Calculated properties

- BeTiSi (space group P6₃/mmc): DFT-PBEsol softest optical mode frequency at q = 0 (negative if unstable) 249.6 cm⁻¹, orientation-averaged linear thermal expansion coefficient α_L(300 K) 7.562 ×10⁻⁶ K⁻¹, thermodynamic Grüneisen parameter γ_th at room temperature 1.227, isobaric heat capacity at room temperature 58.05 J/(mol K), absolute entropy at 298.15 K 51.63 J/(mol K)